Calculated properties

crystal  symmetry  method  remark  result
PtS2  P-3m1  LDA  -  cell volume V (3 atoms) 49.35 Å³
phe-beryllium phosphorus nitride  -  optB86b-vdW  -  volume of the unit cell (hexagonal axes, Z = 18) 1179 Å³
Cr3Si11O16Se9  R-3m  r2SCAN+rVV10  -  volume of the conventional unit cell (hexagonal axes, Z = 6) 4118 Å³
TiCoCuAl  Pmmm  revPBE  -  volume of the unit cell 53.75 Å³; number of formula units Z 1; volume per atom 13.44 Å³
CuZn2Ge  Pmm2  HSE12s  -  unit cell volume (4 atoms) 61.45 Å³
SnGe3S2Se2  R3m  PBEsol  -  unit-cell volume (hexagonal axes) 520.5 Å³; number of formula units Z 3
Cu3(PO4)F3  R3  r2SCAN  -  volume of the unit cell (hexagonal axes, 33 atoms) 473.6 Å³
Ta2Mn3Ge  P63/mmc  r2SCAN  -  unit cell volume 167.3 Å³; number of atoms in the cell 12; volume per atom 13.94 Å³
VCu4  C2/m  HISS  not the ground state  volume of the conventional unit cell (Z = 2) 129.4 Å³
TiCoCuIr  F-43m  revTPSS  -  conventional cell volume 206.3 Å³; number of atoms in the cell 16
Sc4Ir7P6  Im-3m  r2SCAN  -  unit cell volume 504.6 Å³; number of atoms in the cell 34
calcite-type iron carbonate  -  HSE06+D3  D3 may have made this false  volume of the unit cell (hexagonal axes, 30 atoms) 288.0 Å³
CuAl2PSe2  I-4m2  HSE06  -  cell volume (12 atoms) 257.0 Å³
AuIn3As2Te2  P-4m2  PET-OMat-S (machine-learned potential)  -  unit cell volume (Z = 1) 256.3 Å³
In5P4Sb  I-4  GFN1-xTB (tight binding)  -  unit cell volume 555.4 Å³; number of formula units Z 2
Sc4O  Pm-3m  r2SCAN  -  unit cell volume (Z = 1) 94.43 Å³
ScTi2N2  C2/m  r2SCAN  -  unit cell volume 244.0 Å³; number of atoms in the cell 20
RuCoB2  P21/m  MACE-MPA-0 (machine-learned potential)  doubtful: it relaxed to a cell whose proportions differ from the given one's by over 8%  volume of the unit cell (8 atoms) 70.98 Å³; volume per atom 8.873 Å³
Cu2ZnGeTe4  Aem2  PBEsol  -  volume of the conventional unit cell (Z = 4) 855.0 Å³
BiZr2O2  P-3m1  r2SCAN+rVV10  -  unit cell volume (Z = 1) 83.80 Å³
TaNi3Pt4  I4/mmm  r2SCAN  -  conventional cell volume 221.4 Å³; number of formula units Z 2
CsLiF2  Ima2  r2SCAN0  -  cell volume V 275.7 Å³; number of formula units Z 4; volume per atom 17.23 Å³
Cu2HgPbS4  I-42m  HSE06  -  cell volume (16 atoms) 356.1 Å³
BiI2  C2/m  PET-OMAD-S+D3(BJ) (machine-learned potential)  -  unit cell volume 435.7 Å³; number of atoms in the cell 12
AgIn2PTe2  I-4m2  BEEF-vdW  -  unit cell volume (Z = 2) 392.5 Å³
Cs2HgI  Cmcm  HISS  -  cell volume 933.0 Å³; number of atoms in the cell 16
W2Ag  I4/mmm  PET-OMat-S (machine-learned potential)  -  volume of the conventional unit cell (Z = 2) 98.95 Å³
La4CuIn3  Pmm2  r2SCAN  -  cell volume V (Z = 1) 248.5 Å³
Mg3Ir4Sn  Im-3m  r2SCAN  -  volume of the conventional unit cell 242.6 Å³; number of formula units Z 2
cubic potassium tantalate  -  PBEsol  -  volume of the unit cell (5 atoms) 63.53 Å³
La2Cu(SeO3)4  P21/c  r2SCAN  -  cell volume (Z = 2) 599.3 Å³
WMoSe4  P-3m1  GFN1-xTB (tight binding)  -  conventional cell volume 231.9 Å³; number of formula units Z 2; volume per atom 19.33 Å³